DFT results

When Al5N2As3 (space group R3m) is calculated with r2SCAN+SOC, the unit cell volume (hexagonal axes, Z = 3) is 521.7 Å³.